Computed values

Nb4As3N (P6_3/mmc), (10-10) surface
functional: r²SCAN
surface energy: 1.84 J/m2

CoNi2 (Immm), (110) surface
functional: r²SCAN
surface energy: 2.27 J/m2

YWC2 (Pnma), (110) surface, d_slab = 5.8 Å
functional: r²SCAN
surface energy: 2.38 J/m2

In5Bi3 (I4/mcm), (103) surface
functional: r2SCAN+rVV10
surface energy: 0.49 J/m2